Calculated properties

Crystal	Functional	Remark	Result
SnSe2 monolayer on a Cr(110) electrode	r2SCAN+rVV10	the sheet didn't stay whole	unrelaxed work of separation 6.308 J/m²; spacing 1.868 Å; work function of the contact 5.011 eV; change of vacuum level on adding the sheet 0.534 eV
monolayer HfS2 on TaN(100)	r2SCAN+rVV10	-	unrelaxed work of separation 1.92 J/m²; spacing 2.52 Å; work function of the contact 3.09 eV; change of vacuum level on adding the sheet 1.90 eV
monolayer BiOI on Ag(110)	r2SCAN+rVV10	-	unrelaxed work of separation 0.518 J/m²; spacing 2.653 Å; work function of the contact 4.170 eV
PtSe2 monolayer on a Ru(10-11) electrode	r2SCAN+rVV10	the sheet didn't stay whole	unrelaxed work of separation 2.15 J/m²; spacing 2.02 Å; work function of the contact 5.04 eV; change of vacuum level on adding the sheet 0.0358 eV
α-In2Se3 monolayer (octahedral In down) on an In(001) electrode	r2SCAN+rVV10	-	unrelaxed work of separation 0.504 J/m²; spacing 2.951 Å; work function of the contact 4.046 eV
HfSe2 monolayer on a NbN(100) electrode	r2SCAN+rVV10	-	unrelaxed work of separation 1.354 J/m²; spacing 2.718 Å; work function of the contact 3.221 eV; change of vacuum level on adding the sheet 1.527 eV
Bi2Se3 monolayer on a Bi(0001) electrode	r2SCAN+rVV10	-	unrelaxed work of separation 0.317 J/m²; spacing 3.03 Å; work function of the contact 4.33 eV; change of vacuum level on adding the sheet 0.368 eV
monolayer SnS on W(100)	r2SCAN+rVV10	the sheet didn't stay whole	unrelaxed work of separation 4.847 J/m²; work function of the contact 4.204 eV; change of vacuum level on adding the sheet -0.016 eV
monolayer Bi2Te3 on TiN(100)	r2SCAN+rVV10	-	unrelaxed work of separation 0.640 J/m²; spacing 3.078 Å; work function of the contact 2.877 eV; change of vacuum level on adding the sheet 1.197 eV
BiOI monolayer on a Pt3Sn(111) electrode	r2SCAN+rVV10	-	unrelaxed work of separation 0.369 J/m²; spacing 3.46 Å; work function of the contact 5.19 eV; change of vacuum level on adding the sheet -0.382 eV
monolayer WS2 on As(0001)	r2SCAN+rVV10	-	unrelaxed work of separation 0.264 J/m²; spacing 3.403 Å; work function of the contact 4.535 eV; change of vacuum level on adding the sheet -0.086 eV
MoTe2 monolayer on a Mo(100) electrode	r2SCAN+rVV10	the sheet didn't stay whole	unrelaxed work of separation 2.43 J/m²; spacing 2.17 Å; work function of the contact 3.93 eV; change of vacuum level on adding the sheet 0.595 eV